Calculated properties

## CdZnSn₂Sb₄ (I-4)
HSE06 with spin–orbit coupling results
electron effective mass along the lightest direction: 0.021 m₀
largest eigenvalue of the electron effective-mass tensor: 0.022 m₀
electron effective mass for density of states calculations: 0.016 m₀
effective density of states at the conduction band edge at 300 K: 5.2e+16 cm^-3
effective hole mass: 0.30 m₀
hole DOS mass mdh: 0.37 m₀

## kesterite CZTSe
HSE06 with spin–orbit coupling results
electron effective mass along the lightest direction: 0.10 m₀
largest eigenvalue of the electron effective-mass tensor: 0.11 m₀
electron effective mass for density of states calculations: 0.096 m₀
effective density of states at the conduction band edge at 300 K: 7.4e+17 cm^-3
effective hole mass: 0.67 m₀
hole effective mass along the lightest direction: 0.65 m₀